Computed values

tetragonal CdNiSnSe4 (I-4); HSE06 (remark: not the ground state); magnetization M 0.29 Bohr magnetons per atom
cubic perovskite BaPuO3; r2SCAN; magnetization M 0.00 Bohr magnetons per atom
PdSi (P213); r2SCAN; magnetization M 0.00 Bohr magnetons per atom
Ba6Mn2N6O (R-3); PBEsol (remark: doubtful); magnetization M 0.13 Bohr magnetons per atom
monoclinic Sc2Co2Sn2C (C2/m); r2SCAN; magnetization M 0.00 Bohr magnetons per atom
Zr2CrCo3 (R-3m); r2SCAN; magnetization M 0.83 Bohr magnetons per atom
orthorhombic Fe3OF5 (Pmn2_1); r2SCAN+U; magnetization M 0.00 Bohr magnetons per atom
monoclinic Fe3Co5Ni2 (Cm); r2SCAN; magnetization M 1.80 Bohr magnetons per atom